First-principles data

PbK4CTe (R3m) by PET-OMat-S+D3(BJ) (machine-learned potential) -> unit cell volume (hexagonal axes, 21 atoms) 842.8 Å³
Cu2SrSe2 (P-3m1) by MACE-MPA-0+D3(BJ) (machine-learned potential) -> unit cell volume 102.6 Å³, number of atoms in the cell 5, volume per atom 20.51 Å³
cubic barium aluminum niobate (Fm$\bar{3}$m, cubic) by HSE -> unit cell volume (Z = 4) 501.7 Å³, volume per atom 12.54 Å³
BaAuBi2 (Cmcm) by r2SCAN+rVV10 -> conventional cell volume (Z = 4) 516.8 Å³, volume per atom 32.30 Å³
PbHfO3 (R3m) by GGA-PBE -> cell volume V (hexagonal axes) 219.1 Å³, number of atoms in the cell 15
cubic CaMg$_{3}$Te$_{4}$ (Pm$\bar{3}$m, cubic) by PET-OMAD-S (machine-learned potential) -> cell volume V (8 atoms) 217.5 Å³
monoclinic Si$_{5}$GeN$_{8}$ (Pm, monoclinic) by MACE-MPA-0+D3(BJ) (machine-learned potential) -> volume of the conventional unit cell (14 atoms) 150.2 Å³
tetragonal Nb$_{2}$Cu (I4/mcm, tetragonal) by GGA-PBEsol -> unit cell volume (Z = 4) 187.8 Å³, volume per atom 15.65 Å³
CdSrF2I2 (R-3m) by PET-MAD-S 1.6+D3(BJ) (machine-learned potential) -> cell volume V (hexagonal axes, 18 atoms) 467.0 Å³
cubic K$_{3}$SbCl$_{6}$ (Fm$\bar{3}$m, cubic) by GGA-PBEsol -> volume of the conventional unit cell 1351 Å³, number of atoms in the cell 40
cubic Rh$_{2}$ZnGe (Fm$\bar{3}$m, cubic) by r2SCAN+D3(BJ)-ATM -> cell volume V (Z = 4) 213.9 Å³
hexagonal MoC$_{2}$ (P6$_{2}$22, hexagonal) by PET-MAD-S 1.6 (machine-learned potential) -> cell volume 79.67 Å³, number of atoms in the cell 9
ferroelectric sodium nitrite by PET-MAD-S 1.6 (machine-learned potential) -> unit cell volume (8 atoms) 103.9 Å³
triclinic Ba$_{2}$SiGeTe$_{6}$ (P1, triclinic) by MS0 -> cell volume (10 atoms) 391.8 Å³
CuAu-ordered InGaP$_{2}$ by r²SCAN -> cell volume V 91.56 Å³, number of formula units Z 1
AgAlO2 (P63/mmc) by TPSS -> cell volume V 89.30 Å³, number of atoms in the cell 8
hexagonal Ti$_{2}$SnN (P6$_{3}$/mmc, hexagonal) by r²SCAN -> cell volume (Z = 2) 115.9 Å³
tetragonal Mg$_{3}$Cu$_{2}$In (P4/mmm, tetragonal) by r²SCAN -> cell volume 105.7 Å³, number of formula units Z 1, volume per atom 17.61 Å³
orthorhombic K$_{4}$Ag(CN$_{2}$)$_{2}$Br (Immm, orthorhombic) by r2SCAN+rVV10 -> volume of the conventional unit cell 441.8 Å³, number of formula units Z 2
cubic La$_{7}$Zn (Fm$\bar{3}$m, cubic) by r²SCAN -> unit-cell volume (32 atoms) 1056 Å³
Nb8Ru3IrCo12 (R-3m) by GGA-PBEsol -> unit-cell volume (hexagonal axes, Z = 3) 934.6 Å³
NaSe3 (Imm2) by SevenNet-0 (machine-learned potential) -> cell volume (8 atoms) 215.7 Å³, volume per atom 26.96 Å³
PrNdO2(CN2) (P3m1) by r²SCAN -> volume of the conventional unit cell (Z = 1) 111.6 Å³, volume per atom 15.95 Å³
InAl2P2As (Cm) by HSE -> unit cell volume 274.5 Å³, number of atoms in the cell 12
inverse spinel Mg2SnO4 (Imma) by r²SCAN -> unit-cell volume (Z = 4) 323.1 Å³, volume per atom 11.54 Å³
orthorhombic Cs$_{2}$Au$_{2}$I$_{3}$Cl$_{3}$ (Fmm2, orthorhombic) by GGA-PBE -> volume of the conventional unit cell 1572 Å³, number of atoms in the cell 40
BaGa2MoS6 (P1) by r²SCAN -> cell volume (Z = 8) 1971 Å³, volume per atom 24.64 Å³
rhombohedral VZrCN (R3m, rhombohedral) by rVV10 -> unit cell volume (hexagonal axes) 131.3 Å³, number of atoms in the cell 12
tetragonal GeSi$_{7}$ (P$\bar{4}$m2, tetragonal) by PET-MAD-S 1.6 (machine-learned potential) -> unit cell volume 163.7 Å³, number of formula units Z 1
Lu2ZnS4 (P3m1) by r2SCAN+rVV10 -> cell volume 1555 Å³, number of formula units Z 10
Zn6Hg4SeSTe8 (Cm) by PET-MAD-S 1.6 (machine-learned potential) -> unit cell volume 1186 Å³, number of formula units Z 2
cubic NaEuIrH$_{6}$ (F$\bar{4}$3m, cubic) by r²SCAN -> volume of the conventional unit cell (Z = 4) 397.8 Å³